Calculated properties

r²SCAN+rVV10 with HSE06 band edges run on ZrNCl monolayer in contact with Ni(100) (remark: this method failed a lab check: a barrier's change between two contacts, against spectra) finished: electron barrier = 0.064 eV, hole barrier = 2.817 eV
r²SCAN with HSE06's shift run on melt-quenched amorphous GaZrInZnOx (Ga:Zr:In:Zn = 35:25:23:17) (remark: a learned potential made the glass) finished: refractive index at 633 nm = 2.026
r²SCAN run on Cu6Ge in R-3 finished: density = 9.02 g/cm³, energy above competing phases = 9 meV/atom, cohesive energy = 3.88 eV/atom, states at Fermi level = 0.24 per eV per atom
r²SCAN run on Fe6IrGe in R-3m finished: site moments (Ir) = 0.97 μB, site moments (Ge) = -0.07 μB
r²SCAN+rVV10 run on C16H16Br2O4S2 in C2/c finished: calculated least direct gap = 3.86 eV
r²SCAN run on K2HgO2 in I4/mmm, at 300 K finished: frequency below which heat is carried (50%) = 36 cm-1, frequency below which heat is carried (90%) = 128 cm-1
r²SCAN run on Sc2RhB6 in Pbam, V_Rh (q = 0), Rh-rich finished: unrelaxed formation energy = 2.93 eV, change of net moment = 0.0 μB
PBEsol+DMFT run on TiZr2 in P6/mmm finished: calculated band gap = 0.00 eV
r²SCAN run on RuSi2 in Cmce, He_i (remark: in a cell of 24 atoms) finished: binding energy of one added He atom = -2.08 eV, volume that one added He atom takes up = 3.9 Å³
r²SCAN+rVV10 run on PtAu2In2Bi2 in C2/m finished: states at Fermi level with spin-orbit coupling = 0.35 per eV per atom
PBEsol run on Rb2Sb2STe3 in P1 finished: volume = 38.6 Å³/atom
r²SCAN with HSE06 band edges run on Sr3Sc2O6 in I4/mmm, H_i, at the defect's most favorable μ limit finished: formation energy with Fermi level at valence band top (charge +1) = -1.20 eV, formation energy with Fermi level at valence band top (charge -1) = 3.31 eV
HSE06 run on CsKPdH2 in I4mm finished: calculated least direct gap = 2.03 eV, calculated band gap with spin-orbit coupling = 1.73 eV
r²SCAN run on SrNi2As2 in P4/nmm finished: permittivity at 633 nm (ε1) = -4.1, permittivity at 633 nm (ε2) = 9.1
r²SCAN+rVV10 shifted to the HSE06 gap run on CaSnTe2 in P4/mmm finished: calculated onset above band gap = 0.13 eV, onset of direct absorption at 10 per μm = 1.12 eV, direct absorption at 589 nm = 94 per μm, efficiency of an ideal solar cell 0.5 μm thick by direct absorption = 14.0 %
PBEsol run on Fr2Ga2As2O in C2/m finished: lowest optical phonon at the zone centre (negative if imaginary) = 38.58 cm⁻¹
r²SCAN+rVV10 with HSE06 band edges run on TiO2(101) (P42/mnm)/MoS2(0001) (P63/mmc) heterojunction finished: valence offset (film less substrate) = -1.48 eV, conduction offset (film less substrate) = 0.453 eV
Stillinger-Weber (force field) run on Zn2STe in P3m1, +3% uniaxial strain along [11-20] finished: lowest optical phonon at the zone centre (negative if imaginary) = 49.41 cm⁻¹
PBEsol+SOC run on Sb2AsTe in P2/m, P2/m order with 67% unlike pairs (remark: doubtful: it includes the strain energy of another functional's geometry) finished: energy relative to the R-3m order = 61.03 meV/atom
r²SCAN run on V2NiGe in P4/mmm finished: mean interband ε2 from 800 to 2500 nm = 32
r²SCAN+rVV10 run on ZnGa2Se4(100) (I-4) on KMgF3(100) (Pm-3m) finished: work of separation = 0.163 J/m², shortest distance across = 2.92 Å, interface dipole = -0.323 eV
r²SCAN with HSE06 band edges run on open-framework silicon (Si24), Si_i finished: unpaired electrons (charge +1) = 1, unpaired electrons (charge 0) = 0.00, unpaired electrons (charge -1) = 1
r²SCAN with HSE06 band edges run on Lu3B5O12 in Pmna, C_O, at (0.25, 0.66, 0.25), Wyckoff 4g, synthesis conditions most conducive to this defect (remark: further charges may be stable) finished: formation energy with Fermi level in mid gap = 4.24 eV
r²SCAN run on Ca2Zn7Ga in Amm2 finished: shear modulus = 27 GPa, Young's modulus = 71 GPa
r²SCAN run on Ni3Au2Ga2 in R-3m finished: states at the Fermi level = 0.54 per eV per atom
r²SCAN run on Nb4InC2O in P-6m2 finished: absorption of a small sphere in water (400 to 700 nm) = 16 μm²/μm³, absorption of a small sphere in water (700 to 1350 nm) = 5.8 μm²/μm³
r²SCAN run on Y11Sn10 in I4/mmm, (001) surface, ending in half a plane of Sn over 4 Y finished: outer atoms move out from slab middle (Sn) = -0.04 Å
r²SCAN run on Sc6CoRu in I4/mmm finished: resistivity times mean free path along worst axis = 31.8 ×10⁻¹⁶ Ω m², spin polarisation of current = 56 %
r²SCAN+rVV10 run on lead titanium oxide in C2/m, (010) surface, 3.8 Å thick finished: surface energy = 0.55 J/m2
r²SCAN run on Sc2FeGe2 in C2/m finished: states at the Fermi level = 0.39 per eV per atom
r²SCAN run on V3FeRu2 in Cmmm finished: resistivity times mean free path along worst axis = 16.9 ×10⁻¹⁶ Ω m²
r²SCAN+rVV10 with HSE06 band edges run on Cu2HgSiTe2Se2 in C2, Cu vacancy, in the growth that favours it most finished: formation energy with Fermi level at valence band top (charge 0) = 0.47 eV, formation energy with Fermi level at valence band top (charge -1) = 0.49 eV